With r2SCAN meta-GGA, we obtain for Ni$_{3}$ZnC (space group Pm-3m) a density ρ of 8.10 g/cm^3, an atomization energy per atom of 4.66 eV/atom and a density of states at the Fermi energy of 0.89 per eV per atom.
With r²SCAN+U, we obtain for MnFe$_{2}$TcO$_{6}$ (space group P-1) a density ρ of 5.60 g/cm^3 and a decomposition energy (negative if stable) of 36 meV atom⁻¹.
Calculations on LuCoO3 (space group P21/m) with r²SCAN+U yield a density ρ of 8.58 g/cm^3 and a decomposition energy (negative if stable) of -6 meV atom⁻¹.
With r²SCAN+rVV10, we obtain for Na$_{3}$BiZnS$_{4}$ (space group R3m) a density ρ of 4.03 g/cm^3 and an atomization energy per atom of 3.19 eV/atom.
With GGA-PBEsol, we obtain for TiRuAl (space group I4mm) a density ρ of 6.740 g/cm^3, an average nearest-neighbor distance ⟨d$_{NN}$⟩ of 2.598 Å, a lattice parameter along the a axis of 3.091 Å, a cell parameter along the c axis of 9.073 Å and an average Ru-site bond length (12 nearest neighbors) of 2.766 Å.
With r²SCAN+rVV10, we obtain for NaCoS$_{2}$ (space group P-3m1) a density ρ of 3.80 g/cm^3, a decomposition energy (negative if stable) of -37 meV atom⁻¹ and an atomization energy per atom of 3.92 eV/atom.
With GGA-PBE, we obtain for C14 TbMg$_{2}$ a density ρ of 4.40 g/cm^3, a decomposition energy (negative if stable) of 10 meV atom⁻¹ and a density of states at the Fermi energy of 1.19 per eV per atom.
Calculations on NiPd$_{4}$GaGe$_{2}$ (space group I4/mcm) (spin-unpolarized) with r2SCAN meta-GGA yield a density ρ of 10.12 g/cm^3, an atomization energy per atom of 4.38 eV/atom and a density of states at the Fermi energy of 0.321 per eV per atom.